Computed values

| Compound | Symmetry | System | Functional | Remark | Result | measured |
|---|---|---|---|---|---|---|
| Bi3SbTe6 | R-3m | - | r2SCAN+rVV10 | - | 298 K rms displacement ⟨u_c²⟩^(1/2) of bismuth atoms 0.139 Å; √⟨u_⊥c²⟩ of Bi at 298 K 0.120 Å; 298 K rms displacement ⟨u_c²⟩^(1/2) of antimony atoms 0.146 Å; √⟨u_⊥c²⟩ of Sb at 298 K 0.121 Å; 298 K rms displacement ⟨u_c²⟩^(1/2) of tellurium atoms 0.118 Å; √⟨u_⊥c²⟩ of Te at 298 K 0.115 Å | - |
| VMoTaO6 | P42nm | - | SevenNet-l3i5 (machine-learned potential) | not the ground state; doubtful: it relaxed to a cell whose proportions differ from the given one's by over 8%; without LO-TO splitting | highest Γ-point phonon frequency 774 1/cm | - |
| orthorhombic strontium metaborate (SrB2O4) | Cccm | - | r2SCAN | - | B quadrupolar coupling constant CQ (absolute value) 0.215 MHz; position of the highest-frequency peak in the boron NQR spectrum 0.112 MHz | - |
| rhombohedral Fe9HfTi2 | R-3m | - | r2SCAN | - | formation energy from the elements -0.14 eV/atom | - |
| SrAgAsO4 | Cmcm | N on O's site, site 8f at 0 0.25 0.56 | r2SCAN with HSE06 band edges | - | zero-phonon line for hole capture in charge state -1 1.60 eV | - |
| orthorhombic CuGdSSe2Sr | Cmcm | - | r2SCAN shifted to the HSE06 gap | - | refractive index at 589 nm for light polarized along a 2.79; refractive index along the b axis at 589 nm 2.70; index of refraction along c at a wavelength of 589 nm 2.75 | - |
| rhombohedral germanium monoselenide (GeSe) | R3m | - | HSE06 | - | theoretical band gap 0.61 eV | GeSe (orthorhombic distorted rocksalt, Pnma): band gap = 1.1 eV |
| hexagonal HfPRu | P-62m | - | r2SCAN | - | spectral reflectance R(λ) at 450 nm 50 %; spectral reflectance R(λ) at 550 nm 52 %; spectral reflectance R(λ) at 633 nm 50 %; spectral reflectance R(λ) at 650 nm 49 % | - |